Within r2SCAN+D4, 1T-PtS2 in P-3m1 (remark: the highest of several in any direction) is found to have a long-wavelength LO phonon frequency ω_LO of 328 1/cm.